When AlNaO3Rb2 in P-1, triclinic is calculated with r²SCAN+rVV10, the conventional cell volume is 237.3 Å³ and the number of formula units Z is 2. We ran PBE+U on Mn3O12V4Y in C2/m, monoclinic and found that its volume of the conventional unit cell is 433.2 Å³, its number of formula units Z is 2 and its volume per atom is 10.83 Å³. When ordered NaHf0.5Zr1.5N3 in Cm, monoclinic is calculated with PBEsol, the volume of the conventional unit cell (24 atoms) is 303.6 Å³. We ran PBEsol on zinc-blende GaAs in F-43m and found that its unit cell volume is 181.4 Å³ and its number of formula units Z is 4. When ordered Pd2In0.5Ga0.5 in P-6m2, hexagonal is calculated with MACE-MPA-0 (machine-learned potential), the unit cell volume (6 atoms) is 97.41 Å³. When Co2Fe4Ni3Pt in Amm2, orthorhombic is calculated with r²SCAN, the volume of the unit cell is 234.0 Å³ and the number of atoms in the cell is 20. We ran vdW-DF-C09 on CaCuLaPd in F-43m, cubic and found that its cell volume is 351.7 Å³, its number of formula units Z is 4 and its volume per atom is 21.98 Å³. When ordered Ca0.5Ba0.5HfO3 in Amm2, orthorhombic is calculated with PBE, the volume of the unit cell is 284.7 Å³ and the number of atoms in the cell is 20. We ran AM05 on CuGaSTe in I212121, orthorhombic and found that its unit cell volume (Z = 4) is 359.2 Å³. We ran PBE on 8H-SZn and found that its volume of the conventional unit cell is 323.0 Å³, its number of formula units Z is 8 and its volume per atom is 20.19 Å³. When OPoSr2 in P4/nmm, tetragonal is calculated with r²SCAN, the volume of the conventional unit cell (8 atoms) is 226.7 Å³. When BaCdSe4Sn2 in C2/m, monoclinic is calculated with PET-OMat-S (machine-learned potential), the cell volume is 482.4 Å³ and the number of atoms in the cell is 16.